Simulation summary

Formula, Space group, Theory, Field gradient Vzz (Li) [×10²¹ V/m²], Field gradient's asymmetry (Li), Quadrupole coupling size (Li) [MHz], Highest NQR line (Li) [MHz]
LiPr4Ge4, Pnma, r2SCAN, -0.06, 0.83, 0.061, 0.034